{"formula": "perovskite GaPrO₃", "xc": "DFT-r2SCAN", "cell volume V [Å³]": 234.0, "number of atoms in the cell": 20}